First-principles data

We ran DFT-r2SCAN on MoPt<sub>2</sub>Si<sub>3</sub> [Pmc2<sub>1</sub>, no. 26] and found that its stiffness coefficient c<sub>11</sub> is 324 GPa, its stiffness coefficient c<sub>12</sub> is 162 GPa, its stiffness coefficient c<sub>13</sub> is 140 GPa, its stiffness coefficient c<sub>22</sub> is 359 GPa, its stiffness coefficient c<sub>23</sub> is 102 GPa and its stiffness coefficient c<sub>33</sub> is 378 GPa.

We ran DFT-r2SCAN on Sc<sub>4</sub>CoNi<sub>2</sub>Au [R-3m, no. 166] and found that its site-averaged Co spin moment (incl. induced contributions) is 0.89 μB.

When CrSbF<sub>4</sub> [Pmn2<sub>1</sub>, no. 31] is calculated with r²SCAN+U and HSE06, the frequency of the most intense IR-active phonon is 457 1/cm, the I<sub>IR</sub> of the strongest band is 984 km/mol, the total infrared intensity is 3048 km/mol and the frequency of the highest polar LO mode is 640 1/cm.

We ran DFT-r2SCAN on Cu<sub>5</sub>Au<sub>4</sub>Si [Cmmm, no. 65] and found that its E<sub>form</sub> is 0.0 eV per atom.